Computed values

r²SCAN gives AlO₃Sc (P2₁/m) a volume of the unit cell (10 atoms) of 118.4 Å³ and a volume per atom of 11.84 Å³.
r2SCAN+rVV10 predicts that S₂V₃ (I4/mmm) has a volume of the unit cell of 146.1 Å³, a number of atoms in the cell of 10 and a volume per atom of 14.61 Å³.
LDA predicts that AsK₃ (Fm3̄m) has a volume of the unit cell of 479.3 Å³ and a number of atoms in the cell of 16.
HSE predicts that Ag₂CuZn (C2/m) has a volume of the unit cell of 125.0 Å³ and a number of formula units Z of 2.
GGA-PBE predicts that CuAu-ordered InGaP2 (P-4m2) has a volume of the unit cell of 94.16 Å³ and a number of formula units Z of 1.
PET-OMat-S (machine-learned potential) gives Co₉CuFe₂ (P4/mmm) a volume of the unit cell of 132.9 Å³ and a number of atoms in the cell of 12.
HSE predicts that Ag₂F₄Ni (Pbam) has a volume of the unit cell of 193.9 Å³ and a number of atoms in the cell of 14.
rigid-ion Morse (force field) gives Al₂BaO₈Zr₂ (P3̄) a volume of the unit cell of 232.5 Å³ and a number of formula units Z of 1.
MACE-MPA-0 (machine-learned potential) predicts that W6CoCu (Pm-3) has a volume of the unit cell (Z = 1) of 119.0 Å³ and a volume per atom of 14.87 Å³.
r2SCAN+rVV10 gives GeInTe₃ (R3̄) a volume of the unit cell (hexagonal axes) of 954.3 Å³ and a number of atoms in the cell of 30.
MACE-MPA-0 (machine-learned potential) predicts that Pt₅Sn (C2/m) has a volume of the unit cell (Z = 2) of 196.3 Å³ and a volume per atom of 16.36 Å³.
r²SCAN gives Be₄Pt₅Ti (P4/mmm) a volume of the unit cell of 121.0 Å³ and a number of atoms in the cell of 10.
r2SCAN+rVV10 predicts that CsCuSe4 (P212121) has a volume of the unit cell of 687.4 Å³ and a number of formula units Z of 4.
r2SCAN+rVV10 predicts that Mg7Zn2As2Te6 (P-3m1) has a volume of the unit cell (17 atoms) of 404.6 Å³ and a volume per atom of 23.80 Å³.
GGA-PBEsol gives ordered Ba₀.₂₅Sr₀.₂₅Ca₀.₅S (Cmmm) a volume of the unit cell of 416.7 Å³ and a number of atoms in the cell of 16.
r²SCAN gives MgNiIn4 (I4/mcm) a volume of the unit cell (Z = 4) of 508.8 Å³.
r²SCAN predicts that Cu₃NbTe₄ (I4̄2m) has a volume of the unit cell (Z = 2) of 432.1 Å³.
rSCAN gives FeIr₃ (Pm3̄m) (remark: not the ground state; doubtful) a volume of the unit cell (4 atoms) of 53.31 Å³ and a volume per atom of 13.33 Å³.
r²SCAN predicts that PbS₂Sn₄Te₃ (I4mm) has a volume of the unit cell of 611.0 Å³ and a number of atoms in the cell of 20.
GGA-PBE predicts that I₂Pb (C2/m) has a volume of the unit cell of 1301 Å³, a number of formula units Z of 8 and a volume per atom of 54.21 Å³.
PET-OMat-S (machine-learned potential) predicts that AlAs₅Ga₃In₂Sb (Cm) has a volume of the unit cell of 641.0 Å³ and a number of atoms in the cell of 24.
GGA-PBEsol gives δ-O₃W a volume of the unit cell (32 atoms) of 438.7 Å³ and a volume per atom of 13.71 Å³.
r²SCAN predicts that As₄Nb₅ (I4/m) has a volume of the unit cell (18 atoms) of 340.2 Å³ and a volume per atom of 18.90 Å³.
Tersoff (force field) predicts that CSi₇ (Pm) has a volume of the unit cell (Z = 1) of 135.6 Å³.
vdW-DF2 gives Cu₂O₂Pb (C2/c) a volume of the unit cell (20 atoms) of 349.0 Å³.
r2SCAN+SOC gives Al₂CuPt₂Ru (P4̄m2) a volume of the unit cell of 99.35 Å³ and a number of formula units Z of 1.
LDA predicts that In3NPAs (Imm2) has a volume of the unit cell of 260.5 Å³ and a number of atoms in the cell of 12.
r2SCAN+rVV10 gives TaV (Pm-3m) a volume of the unit cell (2 atoms) of 31.74 Å³.
r2SCAN+rVV10 predicts that O₂Pt₂SSe (Pm) has a volume of the unit cell of 87.79 Å³ and a number of atoms in the cell of 6.
r²SCAN gives BaCe₂N₅V (Immm) a volume of the unit cell of 258.5 Å³, a number of formula units Z of 2 and a volume per atom of 14.36 Å³.
r²SCAN predicts that Al₄NiRh (P4/mmm) has a volume of the unit cell of 94.27 Å³ and a number of formula units Z of 1.
Stillinger-Weber (force field) gives ordered Cd₀.₅Zn₀.₅Se₀.₅Te₀.₅ (R3m) a volume of the unit cell (hexagonal axes) of 336.9 Å³, a number of atoms in the cell of 12 and a volume per atom of 28.07 Å³.